monoclinic Li3 O4 Os1 [P2/c]
functional: DFT (r2SCAN)
energy above the hull (EAH): 9 meV atom⁻¹
atomization energy per atom: 4.82 eV per atom
calculated density: 6.33 g/cm3
ΔE_f with SOC: -1.798 eV per atom

monoclinic K1 P2 S7 Sm1 [P21/c]
functional: DFT (r2SCAN)
remark: 4f levels left out
energy above the hull (EAH): 0.0 meV atom⁻¹
calculated density: 2.89 g/cm3